Calculated properties

[DFT (PBEsol)] Fe2PdPtTe8 [C2/m, no. 12] (remark: another spin order may be lower): magnetic moment per formula unit = 1.83 μB
[r2SCAN meta-GGA] SrCaCu2O4 [Amm2]: net moment = 0.00 μB per formula unit
[r2SCAN meta-GGA] ximengite (BiPO4): total spin moment per formula unit = 0.00 μB
[DFT (PBEsol)] V3IrAl2 [P6/mmm, no. 191]: total magnetic moment = 0.00 μB/formula unit
[vdW-DF-cx] covellite CuS [P6_3/mmc, no. 194]: magnetic moment = 0.00 μB/formula unit
[r2SCAN meta-GGA] perovskite KCoF3: magnetic moment per formula unit = 0.00 μB
[r2SCAN+rVV10] La5PdBi2 [Pnma, no. 62]: total spin moment = 1.2 μB/formula unit
[DFT (PBEsol)] TiSi2C2Sn [P3m1]: net magnetic moment per formula unit = 0.32 μB
[r2SCAN+rVV10] ZnCN2 [I-42d, no. 122]: magnetic moment = 0.00 μB per formula unit
[HSE06 hybrid DFT] CaTiBr5 [C2/c] (remark: another spin order may be lower): total spin moment per formula unit = 1.00 μB
[r2SCAN meta-GGA] Ni4CoPdSe8 [F-43m, no. 216]: total spin moment per formula unit = 0.27 μB
[r2SCAN meta-GGA] Ti4CrC5 [R-3m, no. 166]: net magnetic moment = 0.00 μB/formula unit
[PBEsol+U] FeVO4 [Cmmm, no. 65] (remark: other calculations of this phase find no net moment): net magnetic moment = 5.00 μB per formula unit
[r2SCAN+D4] YAuCl6 [C2, no. 5]: net magnetic moment per formula unit = 0.00 μB
[r2SCAN+U] CdNi7Ge12O32 [Cm, no. 8] (remark: the magnetic order is undecided): magnetic moment = 2.00 μB per formula unit
[HSE06 hybrid DFT] OsAgO4 [I-4] (remark: another spin order may be lower): total spin moment = 1.00 μB per formula unit